crystal & symmetry & theory & result \\
\hline
Li2GeAs2 & P2_1/c & r2SCAN & electron mass (at 19° from the normal to the ab plane) 0.33 m_e; electron mass (at 19° from a) 1.3 m_e; electron mass (along b) 2.0 m_e \\
Cu2HfS3 & C2/m & r2SCAN & electron mass (along b) 0.41 m_e; electron mass (at 18° from the normal to the bc plane) 1.1 m_e; electron mass (at 18° from c) 2.5 m_e \\